Computed values

Y3ReB7 [Cmcm] / DFT-r2SCAN / volume-specific absorption cross-section σ_abs/V of a small sphere in H₂O (400–700 nm): 12 μm²/μm³ / volume-specific absorption cross-section σ_abs/V of a small sphere in H₂O (700–1350 nm): 5.8 μm²/μm³
ZnO [P63mc, No. 186], -1% biaxial strain in the (11-20) plane / DFT-HSE06 / lowest ω_opt(Γ) (< 0 if imaginary): 31.44 cm-1
YAu2AgGa2 [P-3m1, No. 164] / MACE-MPA-0 (machine-learned potential) / formation energy: -0.52 eV atom⁻¹
ML WS2 supported on Cr(100) / r²SCAN+rVV10 (remark: the sheet didn't stay whole) / unrelaxed separation energy per unit area: 2.758 J/m2 / vertical distance between the monolayer and the surface: 2.016 angstrom / work function Φ of the contact: 4.148 eV / change in vacuum level upon adsorption of the 2D material: 0.533 eV